r2SCAN+D3(BJ) predicts that Mo$_3$WS$_{12}$ (space group P4) has a cell volume (16 atoms) of 379.3 Å³.
GGA-PBEsol predicts that monoclinic BaCO$_3$ has a conventional cell volume of 153.4 Å³ and a number of atoms in the cell of 10.
r2SCANh predicts that W$_2$Sb$_4$O$_{13}$ (space group P1) has a unit cell volume (Z = 1) of 254.4 Å³.
GGA-PBEsol gives W$_4$Cr$_3$ (space group C2/m) a volume of the conventional unit cell (Z = 2) of 195.4 Å³.
HSE predicts that SrCaSn$_3$O$_8$ (space group Cm) has a conventional cell volume (Z = 2) of 373.4 Å³ and a volume per atom of 14.36 Å³.
r2SCAN+rVV10 predicts that MoP2 (space group Cmc21) has a unit cell volume (12 atoms) of 175.9 Å³.
PET-MAD-S 1.6 (machine-learned potential) predicts that Pd$_3$Mg (space group R$\bar{3}$m) has a cell volume (hexagonal axes) of 181.9 Å³, a number of atoms in the cell of 12 and a volume per atom of 15.16 Å³.
r²SCAN predicts that Ag$_2$Zn$_2$GeSiTe$_6$ (space group P2$_1$) has a cell volume of 748.8 Å³ and a number of atoms in the cell of 24.
PET-OMat-S (machine-learned potential) gives Au$_3$Al (space group Immm) a cell volume (8 atoms) of 137.9 Å³ and a volume per atom of 17.24 Å³.
r²SCAN gives Pb$_2$CdF$_6$ (space group P$\bar{6}$2m) a unit cell volume (9 atoms) of 126.4 Å³.
r²SCAN gives half-Heusler MgPdSb a unit cell volume of 249.5 Å³ and a number of formula units Z of 4.
r²SCAN gives Sr$_3$CaAu$_2$Sb$_2$ (space group P$\bar{4}$m2) a unit cell volume of 236.3 Å³ and a number of atoms in the cell of 8.
optB86b-vdW gives Sb2S2Te (space group R-3m) a cell volume (hexagonal axes) of 402.9 Å³ and a number of formula units Z of 3.
r²SCAN predicts that Sr$_2$HfGeO$_6$ (space group I4$_1$22) has a conventional cell volume of 1982 Å³ and a number of formula units Z of 16.
LAK predicts that half-Heusler MgPtSb has a conventional cell volume of 255.2 Å³ and a number of atoms in the cell of 12.
r2SCAN+rVV10 gives ScCu$_3$ (space group P6$_3$/mmc) a conventional cell volume (Z = 2) of 111.9 Å³.
r²SCAN predicts that monoclinic CsCrO3F (space group Cc, No. 9) has a unit cell volume (Z = 4) of 469.0 Å³.
HSE03 predicts that Hf$_3$Pd$_2$Al$_3$ (space group P$\bar{6}$2m) has a unit cell volume of 146.9 Å³ and a number of atoms in the cell of 8.
GGA-PBEsol predicts that Sc$_3$Ga$_2$AlN$_6$ (space group C2/m) has a cell volume of 245.2 Å³ and a number of formula units Z of 2.
rigid-ion Morse (force field) gives SiO$_2$ (space group Ima2) (remark: doubtful) a cell volume (Z = 8) of 455.0 Å³.
r2SCAN+rVV10 predicts that Y$_3$SnN$_2$ (space group P6$_3$/mmc) has a unit cell volume of 222.0 Å³ and a number of atoms in the cell of 12.
CHGNet 0.3.0 (machine-learned potential) predicts that CsCl-type YZn has a unit cell volume of 46.17 Å³ and a number of formula units Z of 1.
r²SCAN predicts that Hf$_4$InGaN$_2$ (space group P$\bar{6}$m2) has a cell volume V of 127.7 Å³ and a number of atoms in the cell of 8.
r²SCAN predicts that Hf$_2$N$_2$Te (space group P6$_3$/mmc) has a cell volume (Z = 2) of 170.4 Å³.
r2SCAN+rVV10 predicts that Ga$_5$AlN$_6$ (space group R3) has a cell volume V (hexagonal axes) of 401.2 Å³ and a number of formula units Z of 3.
PW91 predicts that Hg2SSe (space group R3m) has a cell volume (hexagonal axes) of 346.6 Å³ and a number of formula units Z of 3.
r2SCAN+U predicts that La$_3$Cu$_2$CoO$_9$ (space group P$\bar{3}$m1) has a volume of the conventional unit cell of 170.1 Å³ and a number of formula units Z of 1.
BEEF-vdW gives Co$_2$Pt (space group Cm) a cell volume V of 154.9 Å³, a number of formula units Z of 4 and a volume per atom of 12.91 Å³.
Stillinger-Weber (force field) predicts that Zn$_4$SSe$_2$Te (space group R3m) has a unit cell volume (hexagonal axes) of 568.6 Å³, a number of atoms in the cell of 24 and a volume per atom of 23.69 Å³.
PET-OMAD-S (machine-learned potential) predicts that hexagonal VSi$_2$ has a conventional cell volume (Z = 3) of 112.0 Å³ and a volume per atom of 12.45 Å³.
r²SCAN predicts that RbLi2YF6 (space group Pmn21) has a conventional cell volume (Z = 2) of 245.6 Å³ and a volume per atom of 12.28 Å³.
GGA-PBEsol predicts that Sc$_2$Pt$_{10}$SiGe (space group I4/mmm) has a unit cell volume of 437.5 Å³ and a number of formula units Z of 2.